Formula & Symmetry & Case & Method & Variation of the total magnetic moment [μB] \\
\hline
MoSr2O4 & No. 61 & neutral vacancy on the oxygen sublattice, Wyckoff position 8c at (-0.0, 0.66, 0.46), O-rich limit & r²SCAN+U & 2 \\